At the r2SCAN level, BaZr2O5 (C2/m) shows a 1D u<sub>rms</sub>(Ba) at 298 K of 0.115 Å, a 1D u<sub>rms</sub>(Zr) at 298 K of 0.068 Å and a 1D u<sub>rms</sub>(O) at 298 K of 0.101 Å.

At the r2SCAN level, YbRh (Pm-3m) shows a 1D u<sub>rms</sub>(Yb) at 298 K of 0.082 Å and a 1D u<sub>rms</sub>(Rh) at 298 K of 0.087 Å.

According to r2SCAN, Au1 In1 S1 (P2<sub>1</sub>/c, #14) has a 1D u<sub>rms</sub>(Au) at 298 K of 0.108 Å, a 1D u<sub>rms</sub>(In) at 298 K of 0.110 Å and a 1D u<sub>rms</sub>(S) at 298 K of 0.103 Å.

According to r2SCAN, Al3 In1 P4 (P-43m, #215) has a 1D u<sub>rms</sub>(In) at 298 K of 0.089 Å, a 1D u<sub>rms</sub>(Al) at 298 K of 0.086 Å and a 1D u<sub>rms</sub>(P) at 298 K of 0.082 Å.

According to r2SCAN, CaFe2O4-type SrSc<sub>2</sub>O<sub>4</sub> has a 1D u<sub>rms</sub>(Sr) at 298 K of 0.069 Å, a 1D u<sub>rms</sub>(Sc) at 298 K of 0.063 Å and a 1D u<sub>rms</sub>(O) at 298 K of 0.072 Å.

According to r2SCAN, O1 Zr3 (R-3c, #167) has a 1D u<sub>rms</sub>(Zr) at 298 K of 0.067 Å and a 1D u<sub>rms</sub>(O) at 298 K of 0.071 Å.

At the r²SCAN+rVV10 level, Br6 Na3 Y1 (P2<sub>1</sub>/c, #14) shows a 1D u<sub>rms</sub>(Na) at 298 K of 0.204 Å, a 1D u<sub>rms</sub>(Y) at 298 K of 0.131 Å and a 1D u<sub>rms</sub>(Br) at 298 K of 0.169 Å.

According to r2SCAN, rock-salt YSe has a 1D u<sub>rms</sub>(Y) at 298 K of 0.101 Å and a 1D u<sub>rms</sub>(Se) at 298 K of 0.087 Å.

At the r2SCAN level, Fe1 S1 Se1 (Pmn2<sub>1</sub>, #31) shows a 1D u<sub>rms</sub>(Fe) at 298 K of 0.054 Å, a 1D u<sub>rms</sub>(Se) at 298 K of 0.056 Å and a 1D u<sub>rms</sub>(S) at 298 K of 0.059 Å.

According to r2SCAN, GaSiO3 (P-31m) has a 1D u<sub>rms</sub>(Ga) at 298 K of 0.062 Å, a 1D u<sub>rms</sub>(Si) at 298 K of 0.057 Å and a 1D u<sub>rms</sub>(O) at 298 K of 0.065 Å.

According to r2SCAN, Cr1 In1 S4 Zn1 (Imma, #74) has a 1D u<sub>rms</sub>(Zn) at 298 K of 0.097 Å, a 1D u<sub>rms</sub>(In) at 298 K of 0.094 Å, a 1D u<sub>rms</sub>(Cr) at 298 K of 0.077 Å and a 1D u<sub>rms</sub>(S) at 298 K of 0.083 Å.

According to r2SCAN, Ca1 H3 Rb1 (Pm-3m, #221) has a 1D u<sub>rms</sub>(Rb) at 298 K of 0.151 Å, a 1D u<sub>rms</sub>(Ca) at 298 K of 0.104 Å and a 1D u<sub>rms</sub>(H) at 298 K of 0.211 Å.

According to r²SCAN+rVV10, A7 P (R-3m) has a 1D u<sub>rms</sub>(P) at 298 K of 0.078 Å.

At the r²SCAN+rVV10 level, Ag2 Al1 Sc1 Te4 (I-4, #82) shows a 1D u<sub>rms</sub>(Ag) at 298 K of 0.203 Å, a 1D u<sub>rms</sub>(Sc) at 298 K of 0.145 Å, a 1D u<sub>rms</sub>(Al) at 298 K of 0.140 Å and a 1D u<sub>rms</sub>(Te) at 298 K of 0.153 Å.

According to r2SCAN, Zn1 Zr2 (I4/mmm, #139) has a 1D u<sub>rms</sub>(Zr) at 298 K of 0.089 Å and a 1D u<sub>rms</sub>(Zn) at 298 K of 0.114 Å.